Simulation summary

SevenNet-0 (machine-learned potential) predicts that Ru6CN2 (space group P312) (remark: doubtful: it relaxed to a cell whose proportions differ from the given one's by over 8%) has a volume of the conventional unit cell of 102.6 Å³, a number of atoms in the cell of 9 and a volume per atom of 11.40 Å³.
r2SCAN predicts that Pd8As2Se (space group C2/m) has a volume of the conventional unit cell (22 atoms) of 345.2 Å³.
r2SCAN gives Be2Fe3Gd (space group P6/mmm) a volume of the conventional unit cell of 79.98 Å³ and a number of formula units Z of 1.
MACE-MPA-0 (machine-learned potential) predicts that LaAuSi (space group I-4m2) has a volume of the conventional unit cell of 283.3 Å³ and a number of atoms in the cell of 12.
GFN1-xTB (tight binding) predicts that VTi4CN4 (space group Immm) has a volume of the conventional unit cell (20 atoms) of 174.6 Å³ and a volume per atom of 8.728 Å³.
r2SCAN+U gives Rb2CuCrF6 (space group Fm-3m) a volume of the conventional unit cell (40 atoms) of 570.4 Å³.
r2SCAN gives Zn3Se2S (space group Cc) a volume of the conventional unit cell (Z = 4) of 519.1 Å³ and a volume per atom of 21.63 Å³.
r2SCAN predicts that TcVSi (space group P-62m) has a volume of the conventional unit cell of 120.6 Å³, a number of atoms in the cell of 9 and a volume per atom of 13.40 Å³.
PBEsol+SOC gives BiLi2K (space group Pmmn) a volume of the conventional unit cell of 227.8 Å³ and a number of formula units Z of 2.
PBEsol gives Zn3Co (space group I4/mmm) a volume of the conventional unit cell (8 atoms) of 98.86 Å³.
HSE06 gives AlPd2Mn2Ti2Ge (space group P-4m2) a volume of the conventional unit cell of 109.1 Å³ and a number of formula units Z of 1.
r2SCAN+rVV10 predicts that Sc5As4Te (space group Immm) has a volume of the conventional unit cell (Z = 2) of 425.0 Å³.
r2SCAN+U predicts that crednerite MnCuO2 has a volume of the conventional unit cell of 92.64 Å³, a number of atoms in the cell of 8 and a volume per atom of 11.58 Å³.
r2SCAN-L predicts that Nb3Ti (space group Fm-3m) has a volume of the conventional unit cell of 285.5 Å³ and a number of atoms in the cell of 16.
HSE06 predicts that In6Cu4IrCo (space group C2/m) has a volume of the conventional unit cell (24 atoms) of 393.5 Å³.
r2SCAN predicts that monoclinic KClO3 (space group P21/m) has a volume of the conventional unit cell of 170.3 Å³ and a number of formula units Z of 2.
r2SCAN+rVV10 predicts that ScAgS2 (space group C2221) has a volume of the conventional unit cell of 313.3 Å³ and a number of formula units Z of 4.
LDA predicts that Al2CuAg (space group P-6m2) has a volume of the conventional unit cell (4 atoms) of 57.36 Å³.
PBEsol gives Rh3BaP3 (space group Fmmm) a volume of the conventional unit cell of 1147 Å³ and a number of atoms in the cell of 56.
MACE-MPA-0 (machine-learned potential) gives NiRu2CoLa2 (space group C2/m) a volume of the conventional unit cell of 214.6 Å³ and a number of formula units Z of 2.
r2SCAN+rVV10 predicts that AlNaSiO4 (space group P21) has a volume of the conventional unit cell (Z = 6) of 573.3 Å³.
r2SCAN predicts that Ge2Ru3O10 (space group P21/c) has a volume of the conventional unit cell (30 atoms) of 372.3 Å³.
MACE-MPA-0 (machine-learned potential) gives CoSb2O6 (space group P-31m) (remark: not the ground state) a volume of the conventional unit cell of 109.6 Å³, a number of atoms in the cell of 9 and a volume per atom of 12.18 Å³.
r2SCAN+rVV10 gives C6H10N6O4 (space group P-1) a volume of the conventional unit cell (Z = 2) of 440.4 Å³ and a volume per atom of 8.470 Å³.
r2SCAN+U+rVV10 predicts that MnInO(AsO4) (space group P1) has a volume of the conventional unit cell (32 atoms) of 402.6 Å³.
r2SCAN gives Ta4Si3Ge (space group Pmmm) a volume of the conventional unit cell of 126.7 Å³ and a number of atoms in the cell of 8.
r2SCAN gives Cd5RuSc4 (space group P4/m) a volume of the conventional unit cell of 205.5 Å³, a number of formula units Z of 1 and a volume per atom of 20.55 Å³.
PBEsol gives CuNiScLa (space group Amm2) a volume of the conventional unit cell (8 atoms) of 157.7 Å³.
PBE gives Mg2HgTe3 (space group Imm2) a volume of the conventional unit cell (Z = 2) of 422.5 Å³.
r2SCAN+rVV10 predicts that β-BiKSe2 has a volume of the conventional unit cell (hexagonal axes, Z = 3) of 359.5 Å³.
AM05 predicts that Zn4BeS5 (space group I-4m2) has a volume of the conventional unit cell (Z = 2) of 366.2 Å³.
AM05 predicts that AlSiP (space group Cm) has a volume of the conventional unit cell of 245.7 Å³ and a number of formula units Z of 4.